Computed values

magnesium indium chromium sulfide (Mg₂InCr₃S₈) (R-3m), Zn substituting for Cr (Zn_Cr), 1/6 substitution by LDA (remark: not the ground state) -> net spin moment of the cell 14 μB, largest spin moment on one atom 3.237 μB
lithium scandium titanium oxide (LiScTi₂O₆) (Pmc2₁), Pb substituting for Li (Pb_Li), 1/4 substitution by HISS (remark: doubtful) -> net spin moment of the cell 0.500 μB, largest spin moment on one atom 0.265 μB